Computed values

Crystal, Symmetry, System, Theory, Remark, Result, measured
AlAgY, P31m, -, r²SCAN, -, lattice parameter along the a axis 7.224 Å; c 4.231 Å, -
Ga5O8H, P63mc, p-type conduction, r2SCAN with spin–orbit coupling, -, thermopower S with 1e+18 carriers/cm³ at 600 K 806 μV K⁻¹; thermopower S with 1e+19 carriers/cm³ at 600 K 608 μV K⁻¹; thermopower S with 1e+20 carriers/cm³ at 600 K 410 μV K⁻¹; thermopower S with 1e+21 carriers/cm³ at 600 K 215 μV K⁻¹, -
Pt5Se4, P21/c, -, PBEsol, -, formation energy from the elements -0.32 eV per atom, formation enthalpy -241.67 kJ/mol
Al2GaIn7P8Sb2, Pm, -, MACE-MPA-0+D3(BJ) (machine-learned potential), -, bulk modulus B0 69 GPa, -
FeCoNiO4, Imma, -, r2SCAN+U, -, magnetization M 0.43 μB per atom, -
BiScO4, Cmmm, Sn on Bi's site, HSE06, further charges may be stable, (0/-) charge transition level above the VBM 0.73 eV; (0/-) charge transition level below the CBM 1.02 eV, -
perovskite ZrBaS3, -, "S-site vacancy, site 4c at 0.5 0.25 0.56, in the growth that favours it most", r2SCAN+rVV10 with HSE06 band edges, further charges may be stable, "formation energy (charge +2, Fermi level at VBM) -2.42 eV; formation energy (charge +1, Fermi level at VBM) -0.62 eV; formation energy (charge 0, Fermi level at VBM) 1.19 eV", -
Cu2LaCaGe4, Amm2, -, r²SCAN, -, occupation n_5d per La atom 2.2; EF-referenced center of mass of the occupied La 5d partial DOS -2.66 eV; occupation n_4f per La atom 0.2; EF-referenced center of mass of the occupied La 4f partial DOS -1.84 eV; occupation n_3d per Cu atom 9.7; EF-referenced center of mass of the occupied Cu 3d partial DOS -3.61 eV, -